Calculated properties

compound & space group & method & ΔE$_f$ [eV atom⁻¹] \\
\hline
helvite (Be$_3$Mn$_4$Si$_3$O$_{12}$S) & - & B3LYP & -2.72 \\
Cd1 Mg2 S3 & Fdd2 & r²SCAN & -1.37 \\